* La2Cu3ZnGa4 (P-4m2): r2SCAN CIE L* 77, color coordinate a* 0.00, b* 2, CIELAB chroma C* 2
* tetragonal Pt5Al (P4/mmm): EAM (force field) elastic stiffness constant C44 67.58 GPa, VRH Poisson's ratio 0.384, aggregate compressional wave velocity V_P 4.089 km/s, transverse elastic wave velocity in the polycrystal 1.772 km/s, Debye temperature Θ_D from the average sound velocity 241.0 K
* Cs2TeO4 (Pnma): r2SCAN G 6.9 GPa, Young's modulus 18.6 GPa, ν 0.35, ρ 4.54 g/cm3, bulk modulus (K) 20.6 GPa, universal anisotropy index (5G_V/G_R + K_V/K_R − 6) 3.3
* TbZn(110) (Pm-3m)/La2Zr2O7(110) (Fd-3m) interface: r2SCAN+rVV10 smallest cross-interface atomic separation 2.13 Å, interface dipole potential 1.38 eV
* tetragonal LaAu5In (I-4m2): r2SCAN reflectance trough wavelength 740 nm, reflectivity at the dip wavelength 57 %
* tetragonal SrPd2SnSb (P4/nmm): r2SCAN Fermi-level density of states 0.46 per eV per atom
* tetragonal Ag2SbO4 (P4122): r2SCAN E(VB) − E(VB−1) in the spin channel of the valence-band maximum 0.00 eV
* IrSbAs (P21/c), C on As's site: r2SCAN with HSE06 band edges (remark: further charges may be stable) free-to-bound emission linewidth at 300 K (electron capture in charge state 0) 0.38 eV
* orthorhombic Sc2Mo3Ge4 (Pnma): r2SCAN G 92.4 GPa, Young's modulus 233 GPa, ν 0.26, ρ 7.49 g/cm3, bulk modulus (K) 162 GPa, universal anisotropy index (5G_V/G_R + K_V/K_R − 6) 0.06
* ScPtSb(100) (F-43m)/Sr3Ti2O7(001) (I4/mmm) interface: r2SCAN+rVV10 ideal work of separation (W_sep) 0.69 J m⁻², smallest cross-interface atomic separation 2.05 Å, interface dipole potential 1.44 eV
* cubic HfTi3N4 (Pm-3m): r2SCAN directionally averaged linear thermal expansion coefficient α_L at 100 K 3.7 10⁻⁶/K, directionally averaged linear thermal expansion coefficient α_L at 200 K 6.7 10⁻⁶/K, directionally averaged linear thermal expansion coefficient α_L at 300 K 8.2 10⁻⁶/K, directionally averaged linear thermal expansion coefficient α_L at 400 K 9.0 10⁻⁶/K, directionally averaged linear thermal expansion coefficient α_L at 500 K 9.4 10⁻⁶/K, directionally averaged linear thermal expansion coefficient α_L at 700 K 9.9 10⁻⁶/K
* monoclinic In4AsPSb2 (Cm), under +2.4% shear between [010] and [100]: PBEsol minimum optical phonon frequency ω_min at the Γ point (imaginary modes negative) 32.74 cm⁻¹
* trigonal Zr2S (P-3m1): HSE12s density of electronic states g(E) within roughly 0.4 eV on either side of the Fermi level 0.328 states/eV per atom
* ZnPtF6 (R-3), neutral Zn vacancy, Zn-rich: r2SCAN defect formation enthalpy ΔH_f 7.59 eV
* tetragonal Pd12Ga3Sb (P4/mmm): r2SCAN V/N 15.0 A^3/atom
* orthorhombic La4AsP3 (Cmmm): r2SCAN+rVV10 formation enthalpy -1.82 eV atom⁻¹
* W2B (I4/mcm): r2SCAN formation enthalpy -0.27 eV atom⁻¹; vs lab value: formation enthalpy -87 kJ/mol (single crystal)
* SrCaSi (Pnma): r2SCAN C44 28.3 GPa, C55 23.2 GPa, C66 31.7 GPa
* triclinic LuSc3(BO3)4 (P-1): r2SCAN formation enthalpy -3.28 eV atom⁻¹
* SrGe2Se3 (P-3m1): optB88-vdW minimum optical phonon frequency ω_min at the Γ point (imaginary modes negative) -60.66 cm⁻¹
* monoclinic LaAu2In3 (C2/m): r2SCAN 5s-projected electron count per In site in the occupied bands 1.2, centroid of the occupied In 5s PDOS (E_F = 0) -5.53 eV, 5p-projected electron count per In site in the occupied bands 2.1, centroid of the occupied In 5p PDOS (E_F = 0) -3.11 eV
* orthorhombic Cs2Au2TiTe4 (C222): r2SCAN+rVV10 (remark: without LO-TO splitting) highest optical phonon frequency at Γ 273 cm⁻¹
* amorphous Hf28Si8.4O45.2N18.4: r2SCAN+rVV10 (remark: a learned potential made the glass) phonon heat capacity C_v(100 K) in the harmonic approximation 0.119 kJ/(kg K), phonon heat capacity C_v(150 K) in the harmonic approximation 0.176 kJ/(kg K), phonon heat capacity C_v(200 K) in the harmonic approximation 0.222 kJ/(kg K), phonon heat capacity C_v(250 K) in the harmonic approximation 0.258 kJ/(kg K), phonon heat capacity C_v(300 K) in the harmonic approximation 0.286 kJ/(kg K), phonon heat capacity C_v(400 K) in the harmonic approximation 0.324 kJ/(kg K)
* hexagonal LiBeAs (P-6m2): PET-MAD-S 1.6 (machine-learned potential) (remark: without LO-TO splitting) highest optical phonon frequency at Γ 536 cm⁻¹